GGA-PBEsol predicts that Cd2Zn3Se5 (I-4m2) has a lowest ω_opt(Γ) (< 0 if imaginary) of 37.58 cm-1.

PET-OMat-S (machine-learned potential) predicts that rhombohedral IrPt3Rh4 (R-3m) (under an applied pressure of 1.5 GPa) has a lowest ω_opt(Γ) (< 0 if imaginary) of 98.74 cm-1.

r²SCAN predicts that tetragonal Ga4SiO4 (I-4) has a lowest ω_opt(Γ) (< 0 if imaginary) of 124.4 cm-1, an average electronic part of the relative permittivity of 5.230 and a directionally averaged long-wavelength refractive index of 2.287.

GGA-PBEsol gives hexagonal Pt2Te (P63/mmc) a lowest ω_opt(Γ) (< 0 if imaginary) of 57.65 cm-1.

GGA-PBEsol gives AgAlS2 (P-4m2) (at 1.5 GPa) a lowest ω_opt(Γ) (< 0 if imaginary) of 62.55 cm-1, an average electronic part of the relative permittivity of 6.165, a directionally averaged long-wavelength refractive index of 2.483 and a n_e − n_o of 0.141. When AgAlS2 (chalcopyrite, I-42d) at ambient pressure is measured, the refractive index is 2.3.

r²SCAN predicts that Mg2GaBiO6 (R3) (-4.5% biaxial strain in the (10-10) plane) has a lowest ω_opt(Γ) (< 0 if imaginary) of 182.2 cm-1, an average electronic part of the relative permittivity of 4.468 and a directionally averaged long-wavelength refractive index of 2.114.

HSE predicts that orthorhombic Rh3PtAl4 (Pmmm) (under an applied pressure of 6 GPa) has a lowest ω_opt(Γ) (< 0 if imaginary) of 103.2 cm-1.

GGA-PBEsol predicts that monoclinic PbSiGe2 (C2/m) (uniaxially strained by +3% along [010], zero transverse strain) has a lowest ω_opt(Γ) (< 0 if imaginary) of 31.26 cm-1.